tetragonal La5Sn2NTe [P4/mmm, no. 123]; r2SCAN+rVV10; formation enthalpy: -1.23 eV/atom
rhombohedral C6H18B3Cl6N3Ge3 [R3c, no. 161]; SevenNet-0+D3(BJ) (machine-learned potential); VRH shear modulus G: 6.65 GPa; Hill Young's modulus EH: 16.97 GPa; elastic stiffness constant C11: 24.87 GPa; elastic stiffness constant C12: 11.35 GPa; elastic stiffness constant C13: 6.18 GPa; elastic stiffness constant C33: 19.14 GPa
Sn3Se2S [P-3m1]; r2SCAN+rVV10; DOS(EF): 0.011 per eV per atom
cubic Sr2AgAs [Fm-3m, no. 225]; PBEsol+D3; frequency of the lowest Γ-point optical mode (negative values denote imaginary frequencies): 81.62 cm^-1
cubic Ti3Cu2O [P4132, no. 213]; r2SCAN; magnetic moment: 0.00 μB/atom
tetragonal ReAlGe [I4mm, no. 107], at 600 kelvin; r2SCAN; lattice thermal conductivity: 9.6 W/m·K; lattice thermal conductivity κ_pure of isotopically pure material: 9.8 W/m·K; lattice thermal conductivity including grain-boundary scattering (100 nm grains): 7.2 W/m·K; thermal diffusivity of the lattice: 3.4 mm²/s; isochoric heat capacity Cv: 2.83 MJ/(m³ K); anharmonic phonon linewidth as a percentage of phonon frequency (weighted by heat capacity): 1.3
cubic perovskite CsSrF3(210), terminated by CsF over SrF2, from the bulk band edges; r2SCAN; surface electron affinity (EA): -0.34 eV
Sr2CuNiN2 [Pmmm]; r2SCAN; per-atom electron population of the occupied Cu(3d) states: 9.6; occupied Cu 3d band center relative to the Fermi level: -3.24 eV; per-atom electron population of the occupied Ni(3d) states: 8.7; occupied Ni 3d band center relative to the Fermi level: -2.10 eV; per-atom electron population of the occupied N(2p) states: 4.6; occupied N 2p band center relative to the Fermi level: -3.39 eV
orthorhombic Li5NAt2 [Immm, no. 71]; r2SCAN; volume: 21.8 Å^3/atom
monoclinic Zr2IrZn [P21/m, no. 11]; r2SCAN; DOS(EF) (with SOC): 0.43 per eV per atom; E_coh (SOC): 5.45 eV/atom
orthorhombic Tl3VSe2S2 [Fmm2, no. 42]; r2SCAN+rVV10; E_above_hull: 0.0 meV atom⁻¹; atomization energy per atom: 3.62 eV/atom; calculated density: 6.65 g/cm^3; energy of formation including the spin-orbit interaction: -0.625 eV/atom
monoclinic CsInCl2 [C2/m, no. 12]; r2SCAN+rVV10 shifted to the HSE06 gap; index of refraction at 589 nm along a principal axis tilted 6° from a: 1.94; n(589 nm) nearly ⊥ ab: 2.01; index of refraction along b at a wavelength of 589 nm: 2.01
hexagonal V3Zn4 [P6/mmm, no. 191]; vdW-DF-cx; volume: 14.0 Å^3/atom
BaIn4 [I4/mmm]; r2SCAN; λ at the reflectance dip: 720 nm; reflectance at the dip: 58 %
monoclinic Pb2Cd3(SeO3)4I2 [P2/c, no. 13]; r2SCAN; average Bader charge of Pb: 1.37 e; average Bader charge of Cd: 1.43 e; average Bader charge of Se: 2.03 e; average Bader charge of I: -0.64 e; average Bader charge of O: -1.15 e
NdAgAs2 [Pnma]; r2SCAN; reflectance at a wavelength of 450 nm: 48 %; reflectance at a wavelength of 550 nm: 46 %; reflectance at a wavelength of 633 nm: 46 %; reflectance at a wavelength of 650 nm: 46 %
tetragonal V3B2(100) on top of trirutile MgSb2O6(001); r2SCAN+rVV10 with HSE06 band edges (remark: this method failed a lab check: a barrier's change between two metals on one substrate); φBn: 0.273 eV; φBp: 3.00 eV
tetragonal Tl2CdZnF6 [P4/mmm, no. 123], pressurized to 8 GPa; r2SCAN; volumetric strain: -8.266 %
Pb6SnSSe6 [R3m]; r2SCAN; formation enthalpy: -0.64 eV/atom
amorphous Si70Mg30 oxynitride with 60% N; r2SCAN+rVV10 (remark: a learned potential made the glass); average BEC of Mg: 2.11 e; average BEC of N: -2.29 e; average BEC of O: -1.95 e; average BEC of Si: 3.12 e
monoclinic Eu3Al2As4 [C2/c, no. 15]; r2SCAN+rVV10; volume: 25.3 Å^3/atom
orthorhombic Mn5Ga [Cmmm, no. 65], +0.5% (001) biaxial strain; MACE-MPA-0 (machine-learned potential) (remark: doubtful: it relaxed to a cell whose proportions differ from the given one's by over 8%); volume: 11.9 Å^3/atom
rhombohedral FeCo6 [R-3, no. 148]; r2SCAN + SOC; Co orbital moment for magnetization along the c axis: 0.066 μB; orbital moment of Co for a-axis magnetisation: 0.066 μB
tetragonal Cu3AsO4 [I-42m, no. 121], n-type conduction; HSE06 + SOC; Seebeck coefficient (1e+18 cm⁻³ doping, 900 K): -200 uV/K; Seebeck coefficient (1e+19 cm⁻³ doping, 900 K): -196 uV/K; Seebeck coefficient (1e+20 cm⁻³ doping, 900 K): -122 uV/K
rhombohedral Ca3Ni7B2(10-11) [R-3m, no. 166], terminated by Ca over Ni, Ca and B and, on the other side, terminated by Ni over Ca and B; r2SCAN; average surface energy of the two slab faces: 1.55 J/m^2; tensile surface stress averaged over both faces and all in-plane directions: 2.2 N/m
La2Ag5Al5 [Pmmm]; r2SCAN; average Bader charge of La: 1.50 e; average Bader charge of Ag: -1.09 e; average Bader charge of Al: 0.49 e
cubic Rb3NbPo4 [I-43m, no. 217]; r2SCAN+rVV10; per-atom electron population of the occupied Rb(4p) states: 6.0; occupied Rb 4p band centre relative to the VBM: -11.22 eV; per-atom electron population of the occupied Nb(4d) states: 4.0; occupied Nb 4d band centre relative to the VBM: -1.76 eV; per-atom electron population of the occupied Po(6p) states: 4.7; occupied Po 6p band centre relative to the VBM: -1.35 eV
monoclinic HfO2, fluorine–calcium complex (F(i)–Ca(Hf)); HSE06 (remark: Ca_Hf–F_i(-1) can rearrange into a lower defect; the host may rearrange around Ca_Hf–F_i(-1); Ca_Hf–F_i can rearrange into a lower defect; the host may rearrange around Ca_Hf(0); the host may rearrange around F_i(0); F_i can rearrange into a lower defect); E_bind (isolated defects minus complex) for neutral pair from neutral constituents: 0.76 eV
K2CoI4 [P21/m]; r2SCAN+U+rVV10; EFG tensor eigenvalue Vzz for Co: 1.08 ×10²¹ V/m²; cobalt electric field gradient (EFG) asymmetry parameter: 0.30; magnitude of CQ(Co): 11.0 MHz; highest zero-field quadrupole resonance frequency of the Co nuclei: 2.33 MHz
monoclinic As2S3(010)/cubic InP(110) heterostructure; r2SCAN+rVV10 with HSE06 band edges; valence band offset ΔEv (positive if lower in InP): -1.02 eV; conduction band offset ΔEc (positive if lower in InP): 0.30 eV
monoclinic RbNa3Ag2Sb2 [Pm, no. 6]; r2SCAN+rVV10; E_above_hull: 40 meV atom⁻¹; atomization energy per atom: 2.41 eV/atom; calculated density: 4.42 g/cm^3; energy of formation including the spin-orbit interaction: -0.393 eV/atom
zinc-blende GaSb [F-43m], Be on Ga's site next to interstitial H; HSE06 (remark: at or just beyond a band edge in HSE06); (0/2-) level relative to the valence band maximum: 0.85 eV; (0/2-) level's depth below the conduction band minimum: -0.10 eV